DFT results

ilmenite-type NaBiO3
functional: DFT-r2SCAN
shear modulus: 31.7 GPa
Young's modulus: 82 GPa